Calculated properties

crystal  symmetry  case  theory  remark  result
DyP5  P21/m  (010) slab, top layer DyP, then P and, on the other side, top layer P, then P and P  DFT-r2SCAN  -  averaged surface energy E_surf 0.97 J m⁻²; energy of filled surface states above the top of the valence band 0.18 eV; tensile surface stress averaged over both faces and all in-plane directions 1.1 N/m
TiNiZn3  Pm-3m  -  DFT-r2SCAN  -  average partial charge on titanium by Bader partitioning 1.31 e; average partial charge on nickel by Bader partitioning -0.60 e; average partial charge on zinc by Bader partitioning -0.23 e
BaSb2O4  C2/m  -  r²SCAN+rVV10 and r²SCAN  -  conduction-band Fröhlich electron–phonon coupling constant 4.46; electron polaron stabilization energy 225 meV; hole Fröhlich parameter α_h 5.04; polaron binding energy E_p (holes) 240 meV; effective LO phonon energy ħω_LO 46 meV
Ca2YMoO6  P21/c  -  r²SCAN+U shifted to the HSE06 gap  -  calculated excess of the optical onset over the energy gap 0.60 eV; photon energy at which the direct absorption coefficient reaches 10 μm⁻¹ 2.05 eV; direct contribution to the absorption coefficient at 589 nm 12 per μm; theoretical maximum power conversion efficiency of a 0.5 μm thick solar cell from direct absorption 10.1 %
eulytine-type bismuth germanate  -  (100) slab, top layer half a layer of Ge, then 2 O  DFT-r2SCAN  -  energy of filled surface states above the top of the valence band 0.47 eV; energy separation of unfilled surface states below the conduction-band bottom 0.93 eV; isotropic surface stress f (tensile positive) -0.6 N/m
Mg3WRh4  P4/mmm  -  DFT-r2SCAN  -  average Bader volume of Mg 5.0 Å³; average Bader volume of W 14.4 Å³; average Bader volume of Rh 21.9 Å³
Sc4C2O  R-3m  -  DFT-r2SCAN  -  plasma frequency 2.71 eV; RMS Fermi velocity 3.59 ×10⁵ m/s; λ × ρ_0 24.5 ×10⁻¹⁶ Ω m²; ħω_p,min 0.85 eV; plasma frequency along the direction where it is highest 3.27 eV; ρ × λ (best axis) 16.9 ×10⁻¹⁶ Ω m²
PaU4O10  I4/m  -  r²SCAN+U  -  calculated electronic band gap E_g with SOC included 0.00 eV
NiVSe4  Cm  -  r²SCAN with spin–orbit coupling  -  spin part of the magnetisation 0.13 T
WPd3Rh5  Imm2  -  DFT-HSE06  -  E_form -0.12 eV per atom
WTi2Se6  P-6m2  -  DFT (LDA)  -  calculated E_gap 0.00 eV
Ba2ZrTiO6  Fm-3m  at a temperature of 600 K  DFT-r2SCAN  -  100 × F_cubic/F_harmonic at classical thermal displacements 19; percent 4-phonon contribution to τ⁻¹ of heat-carrying phonons 20; percentage of lattice thermal conductivity from wave-like tunnelling 27
ordered RaBr0.5Cl1.5  P-4m2  -  r²SCAN+rVV10 shifted to the HSE06 gap  -  n_∞ 1.71; optical permittivity ε_opt 2.94; n at 589 nm 1.74; long-wavelength refractive-index anisotropy 0.001; birefringence (λ = 589 nm) 0.001; Abbe number 45
ScNi2Cu  P4/mmm  -  DFT-r2SCAN  -  ratio of absorption cross-section to particle volume for a small sphere suspended in water at wavelengths of 400 to 700 nm 11 μm²/μm³; ratio of absorption cross-section to particle volume for a small sphere suspended in water at wavelengths of 700 to 1350 nm 2.1 μm²/μm³
Sr3Al4Sn2  P-62m  -  DFT-r2SCAN  -  Sr-4d N(E_F) per eV per Sr atom 0.29; Al-3p N(E_F) per eV per Al atom 0.30; Sn-5s N(E_F) per eV per Sn atom 0.041; Sn-5p N(E_F) per eV per Sn atom 0.33
AgZnGaAl2  I4mm  -  PET-OMAD-S (machine-learned potential)  -  elastic modulus C11 89.68 GPa; elastic modulus C12 55.02 GPa; elastic modulus C13 26.36 GPa; elastic modulus C33 100.8 GPa; elastic modulus C44 -31.01 GPa
RbCdAsO4  R-3  -  DFT-r2SCAN  -  energy separation between the two highest valence bands 0.06 eV
DyAgPb  P63mc  -  DFT-r2SCAN  -  reflectance at 450 nm 50 %; reflectance at 550 nm 55 %; reflectance at 633 nm 58 %; reflectance at 650 nm 58 %
ZnSc4N3  P63/mmc  -  DFT-r2SCAN  -  luminous transmittance of a 10 nm thick film 63 %; hyperbolic spectral bandwidth Δ(ħω) 0.00 eV; interband ε_2 averaged over 800–2500 nm 21
NdTiGe  P4/nmm  -  DFT-r2SCAN  -  Nd site magnetic moment without 4f moments 0.22 Bohr magnetons; Ti site magnetic moment without 4f moments 0.79 Bohr magnetons; Ge site magnetic moment without 4f moments -0.06 Bohr magnetons
F-43m SiGe(110) on P21/c La2Si2O7(011)  -  -  r²SCAN+rVV10 with HSE06 band edges  -  valence-band offset (SiGe minus La2Si2O7) 2.32 eV; conduction-band offset (SiGe minus La2Si2O7) -3.62 eV
MnTaS4  P2/m  -  r²SCAN+rVV10  -  occupation n_3d per Mn atom 5.3; manganese 3d band centre (filled states only, Fermi level at zero) -3.73 eV; occupation n_5d per Ta atom 3.6; occupation n_3p per S atom 4.5; sulfur 3p band centre (filled states only, Fermi level at zero) -3.55 eV
TiH2S  R3m  -  DFT-r2SCAN  -  E_form -0.77 eV per atom
Cu2InAlTe4  I-42m  Mg on Al's site, in the growth that favours it most  r²SCAN+rVV10 with HSE06 band edges  -  midgap formation energy 0.16 eV
Li5Ag15Po3  P-3  -  DFT-r2SCAN  -  volume 21.1 Å^3/atom
LiGaSi2O6  C2/c  Ga on Li's site  r²SCAN with HSE06 band edges  further charges may be stable; The perfect crystal gains by a distortion that a defect or a carrier set off in another calculation, so it is probably unstable at 0 K, and these numbers are for the undistorted form  trap level E_t − E_v (+2/+1) 3.73 eV; trap depth E_c − E_t (+2/+1) 2.78 eV; trap level E_t − E_v (+1/0) 4.22 eV; trap depth E_c − E_t (+1/0) 2.29 eV
triuranium octaoxide (U3O8)  Cmmm  -  r²SCAN+U  -  average Bader volume of U 14.9 Å³; average Bader volume of O 15.5 Å³
CaMgAuIn  Cmc21  -  DFT-r2SCAN  -  plasma frequency 4.31 eV; RMS Fermi velocity 6.52 ×10⁵ m/s; λ × ρ_0 18.5 ×10⁻¹⁶ Ω m²; ħω_p,min 3.57 eV; plasma frequency along the direction where it is highest 4.77 eV; ρ × λ (best axis) 15.5 ×10⁻¹⁶ Ω m²
Rb3BrI2  P-3m1  -  DFT-r2SCAN  without LO-TO splitting  highest Γ-point phonon frequency 99 cm⁻¹
Nb2RhSi2  C2/m  -  DFT-r2SCAN  -  volume 15.1 Å^3/atom
C14H15NO5  P1  -  r²SCAN+rVV10  -  distance to the convex hull 164 meV/atom; cohesive energy E_c 4.98 eV per atom; calculated density 1.54 g cm⁻³
Sc3As2  Pnma  -  DFT-r2SCAN  -  shear modulus of elasticity 58 GPa; Young's modulus (Y) 144 GPa